- AsO7Sc3 [R3m]: r2SCAN absolute value of the nuclear quadrupole coupling constant of arsenic 39.0 MHz, highest As NQR frequency 19.5 MHz